C6H4F4Br2P2 in #2 by HSE06+D3 => maximum first-shell bond length around carbon 1.343 Å
C2N2S2Se in #62, +1.2% biaxial strain in the (001) plane by r2SCAN+D3(BJ) => maximum first-shell bond length around carbon 1.163 Å, out-of-plane strain ε_⊥ for the (001) orientation -1.099 %